Simulation summary

Within r2SCAN+rVV10, monoclinic strontium hydroxyfluoride (Cm) is found to have a ρ of 4.30 g/cm³ and a crystal binding energy relative to isolated atoms of 4.83 eV per atom. Within r2SCAN meta-GGA, cubic Nb₆CdSb (Pm3̄) is found to have a ρ of 8.90 g/cm³, an energy relative to the most stable decomposition products of 101 meV/atom, a crystal binding energy relative to isolated atoms of 5.36 eV per atom and a DOS at the Fermi level of 1.29 per eV per atom. Within r2SCAN+rVV10, triclinic ScMoO₄ (P1̄) is found to have a ρ of 4.99 g/cm³, an energy relative to the most stable decomposition products of 31 meV/atom and a crystal binding energy relative to isolated atoms of 6.46 eV per atom. Within r2SCAN meta-GGA, cubic LiLuIn₂ (Fm3̄m) is found to have a ρ of 7.57 g/cm³, a crystal binding energy relative to isolated atoms of 3.10 eV per atom and a DOS at the Fermi level of 0.251 per eV per atom. rhombohedral Ba₂CaB₆O₁₂ (R3̄m) was studied in r2SCAN meta-GGA, where its ρ equals 4.09 g/cm³, its energy relative to the most stable decomposition products equals 42 meV/atom and its crystal binding energy relative to isolated atoms equals 6.56 eV per atom. CaMgAu (I4/mmm) was studied in DFT (PBEsol), where its ρ equals 6.18 g/cm³ and its DOS at the Fermi level equals 0.52 per eV per atom. Within r2SCAN+U, monoclinic manganese carbonate (P2/c) is found to have a ρ of 3.56 g/cm³ and an energy relative to the most stable decomposition products of 35 meV/atom. In experiments on MnCO3 (rhodochrosite, R-3c), the density is 3.7 g/cm³ (at STP). Within r2SCAN meta-GGA, trigonal Ga₂HfSe₄ (P3̄m1) is found to have a ρ of 5.77 g/cm³, an energy relative to the most stable decomposition products of 0 meV/atom and a crystal binding energy relative to isolated atoms of 4.23 eV per atom. Within r2SCAN meta-GGA, orthorhombic SrPtIn₂ (Cmcm) is found to have a ρ of 8.66 g/cm³, an energy relative to the most stable decomposition products of -33 meV/atom, a crystal binding energy relative to isolated atoms of 3.86 eV per atom and a DOS at the Fermi level of 0.39 per eV per atom. LiPt2Be (P4/mmm) was studied in r2SCAN meta-GGA, where its ρ equals 14.34 g/cm³, its energy relative to the most stable decomposition products equals 34 meV/atom, its crystal binding energy relative to isolated atoms equals 4.89 eV per atom and its DOS at the Fermi level equals 0.23 per eV per atom. Within r2SCAN+rVV10, trigonal lead(II) bromide (P3̄m1) is found to have a ρ of 5.78 g/cm³, an energy relative to the most stable decomposition products of 42 meV/atom and a crystal binding energy relative to isolated atoms of 3.04 eV per atom. Measurements on PbBr2 (Pnma) find a cohesive energy of 2.4 eV per atom. Measurements on PbBr2 (orthorhombic, Pnma) find a density of 6.69 g/cm³ (298 K). tetragonal RbMg₄Sb₃ (P4/mmm) was studied in r2SCAN meta-GGA, where its ρ equals 3.63 g/cm³, its energy relative to the most stable decomposition products equals -4 meV/atom and its crystal binding energy relative to isolated atoms equals 2.53 eV per atom. NaB5C (P4mm) (no spin) was studied in r2SCAN meta-GGA, where its ρ equals 2.21 g/cm³ and its crystal binding energy relative to isolated atoms equals 5.85 eV per atom. Within r2SCAN meta-GGA, KAuSb (Pmmn) is found to have a ρ of 6.13 g/cm³, an energy relative to the most stable decomposition products of -11 meV/atom and a crystal binding energy relative to isolated atoms of 2.77 eV per atom. Within r2SCAN+rVV10, monoclinic Rb₂(OH)₂·H₂O (Pm) is found to have a ρ of 3.05 g/cm³, an energy relative to the most stable decomposition products of 35 meV/atom and a crystal binding energy relative to isolated atoms of 3.51 eV per atom. hexagonal TaNbB₂ (P6̄m2) was studied in r2SCAN meta-GGA, where its ρ equals 8.391 g/cm³, its average nearest-neighbor distance equals 2.224 Å, its cell length a equals 3.851 Å, its unit-cell edge length c equals 4.552 Å and its ⟨d_NN⟩ (B site, 5-fold coordination) equals 2.245 Å. Mg2Ti3CuBi3 (P63/mcm) was studied in r2SCAN+rVV10, where its ρ equals 7.95 g/cm³, its energy relative to the most stable decomposition products equals 215 meV/atom, its crystal binding energy relative to isolated atoms equals 3.41 eV per atom and its DOS at the Fermi level equals 0.37 per eV per atom. Within r2SCAN+U, Rb3Co2O5 (Cm) is found to have a ρ of 3.40 g/cm³ and an energy relative to the most stable decomposition products of 54 meV/atom. Within r2SCAN meta-GGA, tetragonal Cs₂CaCl₄ (I4/mmm) is found to have a ρ of 2.97 g/cm³, an energy relative to the most stable decomposition products of -2 meV/atom and a crystal binding energy relative to isolated atoms of 3.76 eV per atom. rhombohedral K₂TaNbO₆ (R3m) was studied in r2SCAN meta-GGA, where its ρ equals 5.79 g/cm³, its energy relative to the most stable decomposition products equals 3 meV/atom and its crystal binding energy relative to isolated atoms equals 6.16 eV per atom. Within r2SCAN+U, monoclinic MnFeO₃(OH) (P2₁) is found to have a ρ of 4.80 g/cm³. B1 yttrium monosulfide was studied in r2SCAN meta-GGA, where its ρ equals 4.76 g/cm³, its crystal binding energy relative to isolated atoms equals 5.80 eV per atom and its DOS at the Fermi level equals 0.448 per eV per atom. Experimentally, it has a density of 4.83 g/cm³. Sr2FeHfO6 (I-4c2) was studied in PBE+U, where its ρ equals 6.48 g/cm³. Within DFT (PBE), orthorhombic TiCuAl (Cmcm) (spin-paired calculation) is found to have a ρ of 5.23 g/cm³, a crystal binding energy relative to isolated atoms of 4.39 eV per atom and a DOS at the Fermi level of 1.47 per eV per atom. orthorhombic Rb₂CrO₃ (Cmce) was studied in r2SCAN+U, where its ρ equals 3.95 g/cm³ and its energy relative to the most stable decomposition products equals 31 meV/atom. Within r2SCAN meta-GGA, hexagonal Nb₃Mn₂Ge₃O (P6₃/mcm) is found to have a ρ of 8.12 g/cm³, a crystal binding energy relative to isolated atoms of 5.17 eV per atom and a DOS at the Fermi level of 0.476 per eV per atom. monoclinic Au₅Cd (C2/m) was studied in r2SCAN meta-GGA, where its ρ equals 16.99 g/cm³, its energy relative to the most stable decomposition products equals 2 meV/atom, its crystal binding energy relative to isolated atoms equals 3.13 eV per atom and its DOS at the Fermi level equals 0.27 per eV per atom. Within r2SCAN+rVV10, tetragonal La₂TcO₄ (I4/mmm) is found to have a ρ of 6.96 g/cm³, an energy relative to the most stable decomposition products of 93 meV/atom and a crystal binding energy relative to isolated atoms of 6.77 eV per atom. Rb3Mo2Cl9 (P63/mmc) was studied in r2SCAN+rVV10, where its ρ equals 3.44 g/cm³, its energy relative to the most stable decomposition products equals -54 meV/atom and its crystal binding energy relative to isolated atoms equals 3.67 eV per atom. Within r2SCAN meta-GGA, orthorhombic BaCoS₂ (Cmcm) is found to have a ρ of 4.55 g/cm³, an energy relative to the most stable decomposition products of 9 meV/atom and a crystal binding energy relative to isolated atoms of 4.63 eV per atom. orthorhombic ScSbSe₂S (Pnma) was studied in r2SCAN+rVV10, where its ρ equals 4.69 g/cm³ and its crystal binding energy relative to isolated atoms equals 4.25 eV per atom. Within DFT (PBE), cubic Cs₈S₃ (Pm3̄m) is found to have a ρ of 3.23 g/cm³, a crystal binding energy relative to isolated atoms of 2.14 eV per atom and a DOS at the Fermi level of 0.12 per eV per atom.